MoNiAs$_{2}$ (#194) by DFT (r2SCAN) => interband ε2 (3 eV) 15, interband ε2 (5 eV) 15